Computed values

When BiCaCr2Mg28O32 (Cm, no. 8) is calculated with HSE06 hybrid DFT, the unit cell volume (128 atoms) is 1271 Å³. We ran MS-PBEl on KLiCdO2 (P3m1) and found that its unit cell volume (5 atoms) is 75.81 Å³.